crystal	symmetry	functional	directionally averaged hole effective mass (harmonic mean) [mₑ]
ZnGePAs	Cc	WC	0.126